DFT results

We ran r2SCAN+rVV10 on amorphous Zn50Si30W20 oxide (remark: a learned potential made the glass; this method failed its lab check; its conductivities tend to be low) and found that its harmonic (Allen-Feldman) thermal conductivity at 100 K is 0.329 W/mK, its harmonic (Allen-Feldman) thermal conductivity at 150 K is 0.416 W/mK, its harmonic (Allen-Feldman) thermal conductivity at 200 K is 0.471 W/mK, its harmonic (Allen-Feldman) thermal conductivity at 250 K is 0.509 W/mK, its harmonic (Allen-Feldman) thermal conductivity at 400 K is 0.577 W/mK and its harmonic (Allen-Feldman) thermal conductivity at 500 K is 0.601 W/mK.